[HSE06 (on a learned potential's structures, which DFT didn't relax again where its forces were small, with any size correction from that potential's own relaxations, and in HSE06's lattice)] α-Al2O3 (R-3c), ion: Cu, by: interstitial, directions: 1: Em (Cu_i, lowest-barrier path, HSE06) = 1.88 eV
[HSE06 (on a learned potential's structures, which DFT didn't relax again where its forces were small, with any size correction from that potential's own relaxations, and in HSE06's lattice)] Ba₃Nb₄O₁₂ (P4/mmm), ion: Cu, by: interstitial, directions: 1 (remark: here with no correction for the supercell's size): Em (Cu_i, lowest-barrier path, HSE06) = 0.268 eV
[HSE06 (on a learned potential's structures, which DFT didn't relax again where its forces were small, with any size correction from that potential's own relaxations, and in HSE06's lattice)] InAsO₃ (R3m): Em (Cu_i, lowest-barrier path, HSE06) = 0.701 eV